AlN2Y3 (space group No. 194) was studied in hybrid DFT (HSE06), where its calculated band-gap energy equals 0.00 eV.

Within hybrid DFT (HSE06), Re substituting for Al (4-fold site) in theta-Al2O3 (space group C2/m) (1 in 12) (remark: doubtful: a label or description may not fit the structure that was computed) is found to have an average distance from the impurity site to the 4 nearest atoms of 2.020 Å.

Within DFT (r2SCAN), AlIn5 (space group No. 8) is found to have an intraband plasma frequency of 8.10 eV, a vF,rms of 12.2 ×10⁵ m/s, a figure of merit ρ0λ of 9.67 ×10⁻¹⁶ Ω m², a lowest plasma frequency ωp of 7.21 eV, a plasma frequency along the direction where it is highest of 8.69 eV and a product of bulk resistivity and mean free path (ρ0λ) along the optimal axis of 8.77 ×10⁻¹⁶ Ω m².

Within r²SCAN+rVV10, Ca4PS2 (space group No. 63) is found to have an interstitial electron count per f.u. of 0.31.

Within DFT (r2SCAN), skutterudite As12LaOs4 is found to have an intraband plasma frequency of 2.08 eV, a vF,rms of 2.36 ×10⁵ m/s and a figure of merit ρ0λ of 31.8 ×10⁻¹⁶ Ω m².

FeSn3 (space group No. 142) was studied in DFT (r2SCAN), where its ⟨q_Bader⟩(Fe) equals -0.04 e and its ⟨q_Bader⟩(Sn) equals 0.01 e.

Cs2Li2P2Se6 (space group No. 12) was studied in r²SCAN+rVV10, where its E_hull equals 23 meV atom⁻¹, its atomization energy per atom equals 3.26 eV atom⁻¹ and its D_calc equals 3.80 g/cm³.

Within DFT (r2SCAN), MgSe4Zn3 (space group No. 215) is found to have a D_calc of 4.71 g/cm³, a formation energy ΔEcp relative to the most competing phases of 14 meV atom⁻¹ and an atomization energy per atom of 3.02 eV atom⁻¹.

Cd5OS4 (space group I-4m2) was studied in HSE06+D3, where its V/N equals 22.4 Å³ per atom.

A Sn_{V} center in CV2 (space group No. 164) (substituted fraction x = 1/18) was studied in vdW-DF-cx, where its density of states within about 0.4 eV of the Fermi energy equals 0.581 states/eV per atom.

Within r²SCAN+rVV10, CH2ClF (space group No. 4) is found to have an elastic constant C44 of 7.1 GPa, an elastic constant C55 of 8.3 GPa, an elastic constant C66 of 5.4 GPa, an elastic constant C15 of -1.5 GPa, an elastic constant C25 of 0.7 GPa and an elastic constant C35 of 0.2 GPa.

TiCoSb(110)/As2Se3(010) was studied in r²SCAN+rVV10 with HSE06 band edges, where its valence band offset ΔEv (positive if lower in As2Se3) equals -0.28 eV and its conduction band offset ΔEc (positive if lower in As2Se3) equals -0.85 eV.

elpasolite Cs2NaBiF6 (space group Fm-3m) was studied in DFT (r2SCAN), where its electron DOS mass mde equals 7.5 m_0, its CB effective density of states at 300 K equals 5.1e+20 per cm³, its energy distance from the lowest conduction band to the next equals 0.00 eV, its hole effective mass equals 6.7 m_0, its hole density-of-states effective mass equals 17 m_0 and its hole effective density of states (Nv) at 300 K equals 1.8e+21 per cm³.

Ca5O15Ta4 (space group No. 165) was studied in DFT (r2SCAN), where its electron DOS mass mde equals 1.7 m_0, its CB effective density of states at 300 K equals 5.3e+19 per cm³, its energy distance from the lowest conduction band to the next equals 0.00 eV, its hole effective mass equals 9.4 m_0, its hole density-of-states effective mass equals 17 m_0 and its hole effective density of states (Nv) at 300 K equals 1.8e+21 per cm³.

Within DFT (r2SCAN), Y3PtSe2 (space group Fddd) is found to have an intraband plasma frequency of 1.84 eV, a vF,rms of 2.62 ×10⁵ m/s, a figure of merit ρ0λ of 39.8 ×10⁻¹⁶ Ω m², a lowest plasma frequency ωp of 1.66 eV, a plasma frequency along the direction where it is highest of 2.09 eV and a product of bulk resistivity and mean free path (ρ0λ) along the optimal axis of 32.3 ×10⁻¹⁶ Ω m².

Within r²SCANh, In2SiTe (space group No. 122) is found to have a magnetic moment of 0.00 μB/atom.

Within DFT (r2SCAN), CdCl2Cs2O6V2 (space group No. 8) (remark: signs depend on the cell's orientation) is found to have a frequency-doubling coefficient d31 of -2.45 pm/V, a frequency-doubling coefficient d32 of -2.28 pm/V, a frequency-doubling coefficient d11 of 2.22 pm/V, a frequency-doubling coefficient d12 of -1.59 pm/V, a frequency-doubling coefficient d33 of -1.47 pm/V and a frequency-doubling coefficient d13 of 0.00 pm/V.

B6Fe21Mn2 (space group No. 225) was studied in DFT (r2SCAN), where its ΔEf equals -0.11 eV atom⁻¹.

Within hybrid DFT (HSE06), F2Ge (space group No. 62) is found to have an electronic part of the relative permittivity (εel) of 2.90, a refractive index (RI) of 1.70, an optical anisotropy Δn of 0.089, a below-gap reflectance of 0.068 and an electronic polarizability of 4.29 Å³ per formula unit.

Within HISS, O6SiSnZn2 (space group No. 146) is found to have a calculated band-gap energy of 5.46 eV.

HfInSc3 (space group No. 11) was studied in DFT (r2SCAN), where its electronic DOS at the Fermi energy equals 0.80 per eV per atom.

amorphous Si–C–H (38 at.% Si, 53 at.% C and 9 at.% H, density 2.538 g/cm³) was studied in r²SCAN+rVV10 (remark: a learned potential made the glass), where its constant-volume specific heat (harmonic approximation, 100 K) equals 0.162 J/(g K), its constant-volume specific heat (harmonic approximation, 150 K) equals 0.336 J/(g K), its constant-volume specific heat (harmonic approximation, 200 K) equals 0.506 J/(g K), its constant-volume specific heat (harmonic approximation, 250 K) equals 0.656 J/(g K), its constant-volume specific heat (harmonic approximation, 300 K) equals 0.783 J/(g K) and its constant-volume specific heat (harmonic approximation, 400 K) equals 0.970 J/(g K).

TiPt2S2Se4 (space group P3m1) was studied in HSE06+D3(BJ), where its V/N equals 19.2 Å³ per atom.

Pt2Sc2Si (space group No. 15) was studied in DFT (r2SCAN), where its volume-normalized absorption cross section of a small nanosphere in water (400–700 nm) equals 17 μm²/μm³ and its volume-normalized absorption cross section of a small nanosphere in water (700–1350 nm) equals 5.4 μm²/μm³.